First-principles data

DFT-r2SCAN run on In4GeS4 (Pa-3) finished: cell volume V = 1863 Å³, number of formula units Z = 8